## orthorhombic cadmium stannate
r²SCAN results
remark: doubtful
one-third of the trace of the high-frequency dielectric tensor: 4.723
polarization-averaged long-wavelength refractive index: 2.173

## YLuO3 (Pnma, No. 62), +3% biaxial strain in the (001) plane
r²SCAN+D3(BJ)-ATM results
one-third of the trace of the high-frequency dielectric tensor: 4.121
polarization-averaged long-wavelength refractive index: 2.030

## CsTlCu2Br3Cl (P1, No. 1), -1.2% biaxial strain in the (001) plane
r²SCAN+D4 results
one-third of the trace of the high-frequency dielectric tensor: 3.456
polarization-averaged long-wavelength refractive index: 1.859

## Ba4SnGe3O12 (P1, No. 1)
GGA-PBEsol results
one-third of the trace of the high-frequency dielectric tensor: 3.472
polarization-averaged long-wavelength refractive index: 1.863

## Cs2CaCl2I2 (I4/mmm, No. 139)
r²SCAN+D4 results
one-third of the trace of the high-frequency dielectric tensor: 2.870
polarization-averaged long-wavelength refractive index: 1.694
birefringence Δn (ne − no): 0.022

## Si2S3O (C2, No. 5)
GGA-PBEsol results
one-third of the trace of the high-frequency dielectric tensor: 4.585
polarization-averaged long-wavelength refractive index: 2.141

## ZnIn3AsTe4 (P1, No. 1), on the lattice of ZnIn3AsSe4
GGA-PBEsol results
remark: doubtful
one-third of the trace of the high-frequency dielectric tensor: 13.16
polarization-averaged long-wavelength refractive index: 3.628

## MgBe2HgTe4 (P-42m, No. 111)
GGA-PBEsol results
remark: doubtful
one-third of the trace of the high-frequency dielectric tensor: 8.928
polarization-averaged long-wavelength refractive index: 2.988

## ZnMgO2 (Pmmn, No. 59)
GGA-PBEsol results
one-third of the trace of the high-frequency dielectric tensor: 4.101
polarization-averaged long-wavelength refractive index: 2.025

## Cs2SeCl4Br2 (I4/mmm, No. 139)
AM05 results
one-third of the trace of the high-frequency dielectric tensor: 3.596
polarization-averaged long-wavelength refractive index: 1.896
birefringence Δn (ne − no): 0.104

## Cs2NaGaF6 (Fm-3m)
DFT-LDA results
one-third of the trace of the high-frequency dielectric tensor: 2.387
polarization-averaged long-wavelength refractive index: 1.545
birefringence Δn (ne − no): 0.000

## Ca2AlBiO6 (I4/m, No. 87)
AK13 results
one-third of the trace of the high-frequency dielectric tensor: 4.076
polarization-averaged long-wavelength refractive index: 2.019

## CsSr2O6I (R3)
r²SCAN results
one-third of the trace of the high-frequency dielectric tensor: 3.059
polarization-averaged long-wavelength refractive index: 1.749
birefringence Δn (ne − no): -0.042

## RbBaHgSb (F-43m, No. 216)
GGA-PBEsol results
remark: doubtful
one-third of the trace of the high-frequency dielectric tensor: 17.33
polarization-averaged long-wavelength refractive index: 4.163

## tetragonal perovskite strontium zirconate
r²SCAN+D3(BJ)-ATM results
one-third of the trace of the high-frequency dielectric tensor: 4.246
polarization-averaged long-wavelength refractive index: 2.061
birefringence Δn (ne − no): 0.026

## Cs2MgI2Br2 (I4/mmm, No. 139)
GGA-PBEsol results
one-third of the trace of the high-frequency dielectric tensor: 3.384
polarization-averaged long-wavelength refractive index: 1.840
birefringence Δn (ne − no): 0.004